Computed values

tetragonal MoTa2HfC4 in No. 119, neutral Mo vacancy (VMo), supercell size: 32 atoms, reference: pure elements | r2SCAN+SOC | formation energy E_f: 2.75 eV
cubic MgSc3O in No. 221, neutral Mg vacancy (VMg), at the Mg-rich extreme | r2SCAN | formation energy E_f: 2.97 eV